Calculated properties

r2SCAN run on LaCr₂Al₂₀ [Fd3̄m] finished: cell volume (184 atoms) = 3014 Å³
PET-OMat-S (machine-learned potential) run on Ta₂Al [P6₃/mmc] finished: cell volume = 103.8 Å³, number of formula units Z = 2, volume per atom = 17.30 Å³
r2SCAN run on FrK₂Ga₉ [I4̄m2] finished: cell volume = 596.2 Å³, number of formula units Z = 2, volume per atom = 24.84 Å³
r2SCAN+rVV10 run on Pb₂PtO₄ [Pbam] finished: cell volume (28 atoms) = 440.7 Å³
MACE-MPA-0 (machine-learned potential) run on KNaH₂O₂ [Pm] finished: cell volume (6 atoms) = 91.39 Å³, volume per atom = 15.23 Å³
HSE03 run on CsK₅Bi₂ [P3m1] finished: cell volume (8 atoms) = 384.8 Å³
LDA run on Sn5GeC6 [P31m] finished: cell volume (Z = 1) = 177.0 Å³, volume per atom = 14.75 Å³
r2SCANh run on RaAlSiH [P3m1] finished: cell volume = 89.96 Å³, number of formula units Z = 1
PBE run on EuCo₅P₃ [Cmcm] finished: cell volume = 468.4 Å³, number of atoms in the cell = 36, volume per atom = 13.01 Å³
r2SCAN run on orthorhombic NaTaO3 [Pnma] finished: cell volume (20 atoms) = 234.2 Å³
MACE-MPA-0 (machine-learned potential) run on Zn₄SO₃ [P4̄3m] finished: cell volume (8 atoms) = 111.9 Å³
r2SCAN run on Rb₂PtTe₂ [Immm] finished: cell volume (10 atoms) = 353.8 Å³, volume per atom = 35.38 Å³
MS1 run on molybdenum mononitride [P6₃/mmc] finished: cell volume (8 atoms) = 80.01 Å³, volume per atom = 10.00 Å³
PET-OMAD-S (machine-learned potential) run on Ti₂Ir [Fd3̄m] finished: cell volume = 1537 Å³, number of atoms in the cell = 96
HSE06 run on BaNi₂Cd [R3̄m] finished: cell volume (hexagonal axes, 12 atoms) = 275.8 Å³, volume per atom = 22.98 Å³
r2SCAN run on Ga₂Ge₂O₇ [P2/m] finished: cell volume (44 atoms) = 444.0 Å³, volume per atom = 10.09 Å³
r2SCAN+rVV10 run on BaPtAgSb₂ [P4/nmm] finished: cell volume (10 atoms) = 252.2 Å³
r2SCAN run on disilicon dinitride oxide [Imm2] finished: cell volume (Z = 2) = 119.6 Å³
MACE-MPA-0 (a learned potential that was trained on PBE), at its own relaxed structure and not DFT's run on B2 LaMg [Pm-3m] finished: cell volume = 62.32 Å³, number of formula units Z = 1, volume per atom = 31.16 Å³
vdW-DF-cx run on BiSF [Pmn2₁] finished: cell volume = 106.9 Å³, number of atoms in the cell = 6
r2SCAN run on CdNiIO₆ [P3̄1c] finished: cell volume (Z = 2) = 214.0 Å³
r2SCAN+rVV10 run on BaPt2Sn2 [I4/mmm] finished: cell volume = 249.5 Å³, number of formula units Z = 2, volume per atom = 24.95 Å³
PBEsol run on CrC2 [P6422] finished: cell volume = 62.68 Å³, number of atoms in the cell = 9
PBE run on beta-cobalt finished: cell volume = 43.72 Å³, number of atoms in the cell = 4
HSE06 run on Cs₂N₃I [P4/mbm] finished: cell volume = 376.2 Å³, number of atoms in the cell = 12
r2SCAN+D3 run on LiBaAsSe₃ [P3̄] finished: cell volume (Z = 2) = 319.8 Å³
WC run on YPd₅Sn [P4/mmm] finished: cell volume (Z = 1) = 124.3 Å³, volume per atom = 17.75 Å³
MACE-MPA-0 (machine-learned potential) run on Zr₂SSeTe₂ [Imm2] finished: cell volume (12 atoms) = 356.2 Å³
r2SCAN+rVV10 run on AcOI [Imm2] finished: cell volume (42 atoms) = 1193 Å³, volume per atom = 28.41 Å³
r2SCAN run on Ca₃Cu₂Zn₃ [Cmcm] finished: cell volume = 673.0 Å³, number of atoms in the cell = 32
SCAN run on La5Si3 [I4/mcm] finished: cell volume (Z = 4) = 899.5 Å³
HSE06 run on OsRuRh₈ [P2/m] finished: cell volume (Z = 1) = 134.9 Å³